DFT results

Within r2SCAN, NdMn6Ge6 (P6/mmm) is found to have a density of 7.78 g/cm³.

(Ta2O5)0.351(Bi2O3)0.142(HfO2)0.269(TiO2)0.239 glass was studied in r2SCAN+rVV10 (remark: a learned potential made the glass), where its mean Born charge (Bi) equals 4.35 e, its mean Born charge (Hf) equals 5.32 e, its mean Born charge (O) equals -2.56 e, its mean Born charge (Ta) equals 6.15 e and its mean Born charge (Ti) equals 4.94 e.

the InAs0.375P0.3125Sb0.3125/InAs0.25P0.375Sb0.375 heterojunction (substrate: GaSb(001)) was studied in HSE06 + SOC, where its hole barrier from the first layer into the second equals -0.062 eV and its calculated second layer's gap equals 0.332 eV.

Within r2SCAN+rVV10, ZnIn2GeP4 (I-42m) is found to have a net magnetic moment of 0.00 μB per atom.

Within r2SCAN+rVV10, Ba2RuCuN (P4/mmm) is found to have an absorption of a small sphere in water (400 to 700 nm) of 27 μm²/μm³ and an absorption of a small sphere in water (700 to 1350 nm) of 6.3 μm²/μm³.

Within r2SCAN, VWMo3 (Cmcm) is found to have a unscreened plasma energy of free electrons of 6.47 eV, a least unscreened plasma energy over polarisations of 6.21 eV, a lowest plasmon of 11.03 eV, a plasmonic quality −ε1/ε2 at 633 nm of 0.03, a sunlight absorbed by an opaque piece of 35 % and a daylight through a 10 nm film of 15 %.

Within r2SCAN shifted to the HSE06 gap + SOC, Bi2TiO5 (Pnma) is found to have an onset of direct absorption at 1 per μm of 3.72 eV, a calculated onset above band gap of 0.27 eV, an onset of direct absorption at 10 per μm of 3.95 eV, a direct absorption at 589 nm of 0.00 per μm and an efficiency of an ideal solar cell 0.5 μm thick by direct absorption of 0.4 %.

FeSO4·2H2O (Pccn) was studied in HSE06, where its sizes of the largest moments within atomic spheres (Fe) equals 3.49 μB.

Y4SbTe3 (Cmmm) was studied in r2SCAN+rVV10, where its interband ε2 (0.5 eV) equals 20, its interband ε2 (0.75 eV) equals 4.5, its interband ε2 (1 eV) equals 2.1, its interband ε2 (1.25 eV) equals 1.6, its interband ε2 (1.5 eV) equals 1.5 and its interband ε2 (2 eV) equals 2.6.

Within r2SCAN shifted to the HSE06 gap, Ba(BF4)F (Amm2) is found to have a refractive index at 589 nm (along a) of 1.45, a refractive index at 589 nm (along b) of 1.47 and a refractive index at 589 nm (along c) of 1.46.

TeSO6 (P-1) was studied in r2SCAN+D4, where its formation energy equals -1.06 eV per atom.

Within r2SCAN with HSE06 band edges, V on Cu's site in SrCuInS3 (P21/m) (in the growth that favours it most) is found to have a formation energy with Fermi level at valence band top (charge -2) of 5.31 eV and a formation energy with Fermi level at valence band top (charge -3) of 7.65 eV.

Within r2SCAN+rVV10, P43212 ZnP2(001) on Fm-3m BaS(100) is found to have a work of separation of 0.476 J/m², a shortest distance across of 2.39 Å and an interface dipole of 1.36 eV.

gamma-Si3N4 was studied in M06, where its calculated band gap equals 5.74 eV. In experiments on Si3N4 (Fd-3m), the band gap is 4.8 eV (c (cubic)).

The (010) facet of NbMo5 (C2/m) (film thickness 6.7 Å) was studied in WC (remark: doubtful: it includes the strain energy of another functional's geometry), where its surface energy equals 3.23 J/m².

Within r2SCAN, WMnCo2 (Fm-3m) is found to have a formation energy of -0.07 eV per atom.